DFT results

Q: What does r2SCAN+rVV10 give for CsLiCeSe3 [P2_1/m]?
A: The energy above the ground-state hull is 23 meV per atom, the crystal binding energy relative to isolated atoms is 4.18 eV atom⁻¹ and the calculated density is 4.51 g/cc.

Q: What does DFT-r2SCAN give for TaCu3 [P-6m2]?
A: The bulk modulus B is 154 GPa.

Task: estimate the HSE06 + spin-orbit coupling result for AuIrSe2 [R-3m].
Answer: intrinsic a-axis thermopower at 900 K -605 uV/K and intrinsic c-axis thermopower at 900 K -318 uV/K

Task: estimate the r2SCAN+rVV10 result for glassy Si0.5Al0.35Sr0.15O1.413N0.175 (remark: a learned potential made the glass).
Answer: specific heat capacity in the harmonic approximation at 500 K 0.848 J g⁻¹ K⁻¹ and specific heat capacity in the harmonic approximation at 600 K 0.898 J g⁻¹ K⁻¹

Task: estimate the r2SCAN+rVV10 result for (NH4)2C8O4F4 [C2/m].
Answer: first-neighbor distance r(H–N) 1.03 Å, first-neighbor distance r(C–O) 1.25 Å, first-neighbor distance r(C–F) 1.34 Å and closest C–C contact distance 1.39 Å

Q: What does r2SCAN+U give for a La2Ni2O5(011) slab [C2/c] (O-terminated, with 2 O beneath, from the bulk band edges)?
A: The conduction band minimum below the vacuum level is 2.8 eV.

Q: What does HSE06+BSE give for RbZn2BO3Br2 [R32]?
A: The binding energy of the lowest Q = 0 exciton is 1.023 eV, the energy of the lowest optically active exciton is 4.555 eV and the RI at 589 nm (incl. excitons) is 1.713.

Q: What does r2SCAN+rVV10 give for Rb2LiAlP2 [Ibam]?
A: The energy above the ground-state hull is 0.0 meV per atom, the crystal binding energy relative to isolated atoms is 3.12 eV atom⁻¹ and the calculated density is 3.03 g/cc.

Task: estimate the r2SCAN+U result for Fe2GaO4 [C2/c].
Answer: total magnetic moment per atom 0.0 Bohr magnetons per atom
When Fe2GaO4 (spinel, Fd-3m) is measured, the saturation moment per atom is 0.679 μB (quenched).

Q: What does DFT-r2SCAN give for Sc3HfAg2 [P4/mmm]?
A: The DOS at the Fermi level (SOC included) is 0.89 per eV per atom.

Task: estimate the r2SCAN+rVV10 with HSE06 band edges result for a Mn substitutional on Ga (Mn(Ga)) in ordered Ga0.2Al0.8Sb [Imm2] (remark: further charges may be stable).
Answer: number of unpaired electrons in the 0 charge state 4 and number of unpaired electrons in the -1 charge state 5

Q: What does DFT-r2SCAN give for YPd4As2 [P42/mnm]?
A: The first-neighbor distance r(Pd–As) is 2.53 Å and the first-neighbor distance r(Y–As) is 3.03 Å.

Q: What does DFT-r2SCAN give for Zr5Co2Bi [I4/mcm]?
A: The zirconium 4d density of states at the Fermi energy per eV per zirconium atom is 1.07, the cobalt 3d density of states at the Fermi energy per eV per cobalt atom is 0.68, the bismuth 6s density of states at the Fermi energy per eV per bismuth atom is 0.019 and the bismuth 6p density of states at the Fermi energy per eV per bismuth atom is 0.13.

Q: What does HSE06 + spin-orbit coupling give for Cu2ZnSnTe2Se2 [C2]?
A: The thermoelectric power of the undoped crystal along its least conducting principal axis at 300 K is -624 uV/K, the thermoelectric power of the undoped crystal along its least conducting principal axis at 600 K is -291 uV/K and the thermoelectric power of the undoped crystal along its least conducting principal axis at 900 K is -160 uV/K.

Task: estimate the r2SCAN+U result for Sr2YCu2NiO7 [Ima2].
Answer: bulk modulus B 129 GPa

Task: estimate the DFT-HSE06 result for Sn3HgZn3S7 [R3m].
Answer: calculated smallest valence-to-conduction band gap at the same k-point 1.199 eV

Task: estimate the r2SCAN+rVV10 with HSE06 band edges result for Fm-3m Cu(111) on P-3m1 CaI2(0001) (remark: this method failed a lab check: a barrier's change between two metals on one substrate).
Answer: electron injection barrier 1.12 eV and hole injection barrier 3.15 eV

Task: estimate the DFT-PBEsol result for CSi3 [P3m1].
Answer: near-Fermi-level density of states (DOS, window half-width ≈ 0.4 eV) 0.216 states/eV per atom

Q: What does r2SCAN+rVV10 give for an orthorhombic Ca3SiO(110)/α-CaF2(111) stack, coincidence cell 3?
A: The interface separation energy is 0.627 J/m², the shortest interfacial contact distance is 2.35 Å and the interfacial dipole is 0.696 eV.

Task: estimate the HISS result for a BaAgSF(100) slab [P4/nmm] (d_slab = 8.4 Å).
Answer: surface ionization potential 4.8 eV

Task: estimate the DFT-r2SCAN result for BaAg4S3 [Cmcm].
Answer: electron band mass 0.28 m_e

Q: What does r2SCAN+rVV10 give for RbCeAuSe3 [Cmcm]?
A: The energy above the ground-state hull is 0.0 meV per atom, the crystal binding energy relative to isolated atoms is 4.24 eV atom⁻¹, the calculated density is 6.47 g/cc and the formation energy per atom including spin-orbit coupling is -1.395 eV atom⁻¹.

Task: estimate the r2SCAN+rVV10 with HSE06 band edges result for a vacant Sb site (Va(Sb)) in Ba4TiSb4 [P4_2/nmc] (in the growth environment that most promotes this defect).
Answer: ΔHf (EF = E_VBM + Eg/2) 2.63 eV

Q: What does DFT-r2SCAN give for TiOsSi [Ima2]?
A: The number of 3d electrons per titanium atom in filled states is 2.9, the occupied Ti 3d band center relative to the Fermi level is -2.54 eV, the number of 5d electrons per osmium atom in filled states is 7.2, the occupied Os 5d band center relative to the Fermi level is -3.29 eV, the number of 3p electrons per silicon atom in filled states is 3.0 and the occupied Si 3p band center relative to the Fermi level is -4.29 eV.

Q: What does DFT-r2SCAN give for Yb4AmO(BO3)3 [Cm]?
A: The spontaneous magnetization is 0.015 T and the Fermi-level spin polarization is -45 %.

Task: estimate the r2SCAN+rVV10 result for Ag2CuTeSe4 [I-4].
Answer: elastic constant C11 65.3 GPa, elastic constant C12 56.3 GPa and elastic constant C44 4.5 GPa

Q: What does DFT-HSE06 give for RuIrF6 [R-3]?
A: The calculated band gap is 2.5 eV.

Q: What does HSE06 + spin-orbit coupling give for electrons in the conduction band of Li3YBi2 [P-3m1]?
A: The S at carrier concentration 1e+18 cm⁻³ and T = 600 K is -24 uV/K, the S at carrier concentration 1e+19 cm⁻³ and T = 600 K is -26 uV/K, the S at carrier concentration 1e+20 cm⁻³ and T = 600 K is -42 uV/K and the S at carrier concentration 1e+21 cm⁻³ and T = 600 K is -70 uV/K.

Task: estimate the HSE06 + spin-orbit coupling result for hole transport in ZnIn2Te4 [P-42m].
Answer: S at carrier concentration 1e+18 cm⁻³ and T = 900 K 624 uV/K, S at carrier concentration 1e+19 cm⁻³ and T = 900 K 430 uV/K, S at carrier concentration 1e+20 cm⁻³ and T = 900 K 251 uV/K and S at carrier concentration 1e+21 cm⁻³ and T = 900 K 112 uV/K

Q: What does DFT-r2SCAN give for La2Mg3Ni2Ga [Cm]?
A: The average Bader volume of La is 25.6 Å^3, the average Bader volume of Mg is 9.8 Å^3, the average Bader volume of Ni is 29.8 Å^3 and the average Bader volume of Ga is 25.8 Å^3.

Task: estimate the DFT-r2SCAN result for Ga2AlBSb4 [P3m1] (under biaxial strain of +2% in the (0001) plane) (remark: without LO-TO splitting).
Answer: highest-frequency Γ mode without LO–TO splitting 520 cm^-1

Q: What does WC give for TiSiO4 [F-43m] ((001) in-plane biaxial strain of +3%, no out-of-plane cell relaxation)?
A: The calculated band gap is 3.7 eV.